Q: What does r2SCAN+rVV10 give for LiBa$_2$N (P4$_2$/nmc, tetragonal)?
A: The mean atomic volume is 32.3 Å3/atom.

Q: What does HISS give for Mo$_2$TaNbAs$_6$ (Cm, monoclinic)?
A: The calculated electronic band gap is 0.00 eV.

Q: What does r2SCAN with HSE06 band edges give for an O vacancy defect in LuTaO$_4$ (lutetium tantalate) (I4$_1$/a, tetragonal) (remark: further charges may be stable)?
A: The emission FWHM at 300 K for hole capture in charge state +1 is 0.69 eV.

Task: estimate the r²SCAN result for Ca$_2$BiInS$_5$ (Cmc2$_1$, orthorhombic).
Answer: calculated direct band gap 2.244 eV

Task: estimate the r2SCAN+rVV10 result for the trigonal GeO$_2$(10$\bar{1}$0)/Ca$_3$BN$_3$(110) interface.
Answer: shortest distance across the interface 1.49 angstrom and interfacial dipole 1.95 eV

Q: What does SCAN give for NaMoCl$_6$ (R$\bar{3}$, rhombohedral) (+3% [0001] uniaxial strain)?
A: The average DOS within approximately ±0.2 eV of the Fermi level is 0.587 states/eV per atom, the spin polarisation in the vicinity of the Fermi level is 100 % and the maximum spin magnetic moment on a single atom is 0.954 μ_B.

Q: What does r2SCAN+D3(BJ) give for PtTeS (P3m1)?
A: The theoretical density is 9.449 g/cc, the mean nearest-neighbor separation is 2.539 angstrom, the lattice parameter a is 3.823 angstrom, the cell length c is 4.925 angstrom and the average bond length from Te to its 3 closest atoms is 2.622 angstrom.

Q: What does r2SCAN+U give for Sr$_2$AlVO$_5$ (Ima2, orthorhombic)?
A: The mean atomic volume is 13.1 Å3/atom.

Task: estimate the r²SCAN result for NaMgCoH$_6$ (F$\bar{4}$3m, cubic).
Answer: calculated E$_g$ (direct) 2.73 eV

Task: estimate the r2SCAN+U+rVV10 result for CsCdMnCl$_5$ (C2/c, monoclinic).
Answer: avg. Bader charge (Cs) 0.88 e, avg. Bader charge (Cd) 1.24 e, avg. Bader charge (Mn) 1.42 e and avg. Bader charge (Cl) -0.71 e

Q: What does the study of a defect (r2SCAN, against HSE06's band edges) give for a Zn interstitial in rhombohedral LAO?
A: The formation energy of the defect with the Fermi level at mid-gap, under growth conditions that favour it is 5.75 eV and the ΔE$_f$ of the interstitial (E$_F$ at mid-gap, μ of the pure element) is 5.75 eV.

Q: What does r2SCAN+rVV10 give for the LaS(100)/HfN(100) interface, fit 2?
A: The work of separation W$_{sep}$ is 1.09 J m-2, the shortest distance across the interface is 2.82 angstrom and the ΔΦ (LaS relative to HfN) is -0.157 eV.

Task: estimate the r²SCAN result for Sc$_6$ZnIn (P4/mmm, tetragonal).
Answer: C$_{abs}$/V of a small sphere in water (400–700 nm) 25 μm²/μm³ and C$_{abs}$/V of a small sphere in water (700–1350 nm) 5.1 μm²/μm³

Task: estimate the PBEsol result for Zn4SSe2Te (Pmm2) (remark: without LO-TO splitting).
Answer: ω$_{max}$(Γ) 286 1/cm

Task: estimate the r²SCAN result for AuAlS$_2$ (R$\bar{3}$m, rhombohedral) (for T = 300 K).
Answer: lattice thermal conductivity κ$_L$ 17 W m⁻¹ K⁻¹, isotope-pure lattice thermal conductivity (LTC) 17 W m⁻¹ K⁻¹, polycrystalline lattice thermal conductivity (100 nm grain size) 9.3 W m⁻¹ K⁻¹, lattice contribution to the thermal diffusivity 9.1 mm²/s, isochoric heat capacity Cv 1.86 MJ/(m³ K) and mode-heat-capacity-weighted average anharmonic linewidth as a percentage of frequency 1.6

Q: What does PET-OMat-S (machine-learned potential) give for Zr$_2$GeC MAX phase (P6$_3$/mmc, hexagonal)?
A: The C$_{44}$ is 97.57 GPa, the Poisson's ratio (Hill) is 0.248, the longitudinal wave speed c$_L$ in a polycrystal is 6.077 km s⁻¹, the isotropic aggregate V$_S$ is 3.519 km s⁻¹ and the Debye temperature from elastic constants is 455.5 K.

Task: estimate the r2SCAN+U result for Cu2Ta4O11 (C2221).
Answer: mean atomic volume 12.3 Å3/atom

Task: estimate the r²SCAN result for NaSr$_2$O$_6$I (R$\bar{3}$, rhombohedral).
Answer: lowest q = 0 optical phonon frequency ν$_{opt}$ (minus sign if imaginary) 38.00 1/cm, one-third of the trace of the high-frequency dielectric tensor 3.183, orientationally averaged refractive index in the long-wavelength limit 1.784 and extraordinary minus ordinary refractive index -0.004

Task: estimate the HSE06 + SOC result for α-titanium nitride iodide.
Answer: equilibrium electron-hole pair density of the undoped crystal at 300 K 1.4e+15 per cm³, equilibrium electron-hole pair density of the undoped crystal at 600 K 3.5e+17 per cm³ and equilibrium electron-hole pair density of the undoped crystal at 900 K 3.1e+18 per cm³

Q: What does HSE06 give for ScTa$_3$S$_6$ (R32, rhombohedral)?
A: The mean atomic volume is 18.9 Å3/atom.

Task: estimate the r2SCAN+rVV10 result for NbMo$_3$Se$_2$Te$_6$ (P3m1, trigonal).
Answer: theoretical density 7.277 g/cc, mean nearest-neighbor separation 2.679 angstrom, lattice parameter a 3.522 angstrom, cell length c 27.70 angstrom and mean distance between the niobium site and the 6 closest atoms 2.696 angstrom

Q: What does r2SCAN with HSE06 band edges give for the Co$_3$Ca–ZrO$_2$ interface (remark: a learned potential made the glass; doubtful)?
A: The hole barrier height is 4.36 eV.

Task: estimate the r2SCAN+rVV10 result for Na$_4$LaAc$_3$Te$_8$ (R$\bar{3}$m, rhombohedral).
Answer: mean atomic volume 35.8 Å3/atom

Q: What does r²SCAN give for Nb2V3Al (R-3m)?
A: The lattice parameter a is 4.907 angstrom, the cell length c is 13.13 angstrom, the theoretical density is 6.652 g/cc, the mean nearest-neighbor separation is 2.623 angstrom, the min. Nb–1NN distance is 2.884 angstrom and the longest Nb–neighbour distance in the first coordination sphere is 3.296 angstrom.

Task: estimate the LDA result for Rb2BeO2 (I4/mmm).
Answer: formation energy per atom -1.90 eV/atom

Task: estimate the r2SCAN+rVV10 result for Ag$_6$TaNbS$_8$ (P$\bar{4}$m2, tetragonal).
Answer: ΔE$_{hull}$ 37 meV per atom, cohesive energy per atom 4.18 eV/atom, theoretical density 4.52 g/cc and DFT+SOC formation energy -0.509 eV/atom

Task: estimate the r2SCAN+rVV10 result for I4/mmm Pt2Si(101) on P63/mmc MnTe(0001) (remark: this method failed a lab check: work of separation).
Answer: work of separation W$_{sep}$ 1.13 J m-2

Q: What does r²SCAN give for La$_3$CrWO$_6$S$_3$ (P6$_3$/m, hexagonal)?
A: The average La vibrational frequency ω$_{av}$ is 122 1/cm, the average Cr vibrational frequency ω$_{av}$ is 240 1/cm, the average W vibrational frequency ω$_{av}$ is 197 1/cm, the average O vibrational frequency ω$_{av}$ is 429 1/cm and the average S vibrational frequency ω$_{av}$ is 251 1/cm.

Q: What does r²SCAN give for VPd9Al2 (P4/mmm)?
A: The mean Bader atomic volume of vanadium is 9.9 Å³, the mean Bader atomic volume of palladium is 16.5 Å³ and the mean Bader atomic volume of aluminum is 7.5 Å³.

Q: What does r²SCAN give for Sc$_4$Ni$_3$Ga (R$\bar{3}$m, rhombohedral)?
A: The rigidity modulus is 49.4 GPa, the elastic modulus is 129 GPa, the Poisson's ratio σ is 0.30, the theoretical density is 5.40 g/cc, the bulk modulus under hydrostatic loading is 109 GPa and the A$_U$ is 0.06.

Q: What does r²SCAN give for YPSe (Pnma, orthorhombic)?
A: The ΔE$_{hull}$ is 0.0 meV per atom, the cohesive energy per atom is 5.00 eV/atom and the theoretical density is 5.07 g/cc.

Q: What does r²SCAN give for Ca$_5$MnP$_4$ (Cm, monoclinic)?
A: The avg. Bader charge (Ca) is 1.41 e, the avg. Bader charge (Mn) is 0.80 e and the avg. Bader charge (P) is -1.96 e.